Computed values

Calculations on tetragonal TaRh6Ir (space group #123) with DFT-r2SCAN yield a unit cell volume (8 atoms) of 113.4 Å³.
Calculations on NiRh2ZnC (space group P4/mmm) with DFT-r2SCAN yield a conventional cell volume of 59.90 Å³, a number of formula units Z of 1 and a volume per atom of 11.98 Å³.